DFT results

r²SCAN+U+rVV10 predicts that monoclinic CdCl8Cu3 [C2/m, No. 12] has a total magnetic moment of 0.00 μB/formula unit.

r2SCAN meta-GGA predicts that tetragonal BaFeMoP2 [I-4m2, No. 119] has a total magnetic moment of 2.46 μB/formula unit.

DFT-LDA gives tetragonal Hf2OZr2 [P4/mmm, No. 123] a total magnetic moment of 0.00 μB/formula unit.

LDA (VWN) gives TiMn2 [P63/mmc] a total magnetic moment of 0.00 μB/formula unit.

r²SCAN+U gives Ni9Al2O12 [C2/m] a total magnetic moment of 0.00 μB/formula unit.

DFT-LDA predicts that orthorhombic KNp2Te6 [Immm, No. 71] (remark: another spin order may be lower) has a total magnetic moment of 6.50 μB/formula unit.

DFT (PBE) predicts that U3P3S [R3c] has a total magnetic moment of 6.67 μB/formula unit.

HSE06 hybrid DFT gives orthorhombic As4Fe5 [Imm2, No. 44] (remark: another spin order may be lower) a total magnetic moment of 13.66 μB/formula unit.

r2SCAN meta-GGA gives triclinic KEuMo2O8 (potassium europium double molybdate) [P-1, No. 2] a total magnetic moment of 6.0 μB/formula unit.

r2SCAN meta-GGA gives triclinic B3HgO5 [P-1, No. 2] a total magnetic moment of 0.00 μB/formula unit.

r²SCAN+U predicts that Cu3TcO4 [P-43m] has a total magnetic moment of 0.00 μB/formula unit.

HSE06 hybrid DFT gives Fe6BSi2 [P-62m] a total magnetic moment of 14.53 μB/formula unit.

r²SCAN+rVV10 predicts that triclinic Bi4F10O2 [P-1, No. 2] has a total magnetic moment of 0.00 μB/formula unit.

r2SCAN meta-GGA predicts that eta-carbide CCr3Nb3 has a total magnetic moment of 0.00 μB/formula unit.

r2SCAN meta-GGA predicts that tetragonal Co2CuIn2 [I4/mmm, No. 139] (remark: another spin order may be lower) has a total magnetic moment of 3.47 μB/formula unit.

r2SCAN meta-GGA predicts that monoclinic AgLi2O4Si [Pc, No. 7] has a total magnetic moment of 0.00 μB/formula unit.